DFT results

With r2SCAN+U, we obtain for Bi2CuMnO6 (space group C2) a conduction-band density-of-states effective mass of 2.3 mₑ, a 300 K effective density of conduction-band states N_C of 8.6e+19 cm^-3, an energy of the next same-spin conduction band above the lowest conduction band of 1.49 eV, an exchange splitting between the conduction band minima of the two spin channels of 0.26 eV, a hole mass of 1.3 mₑ and a hole DOS effective mass of 3.2 mₑ.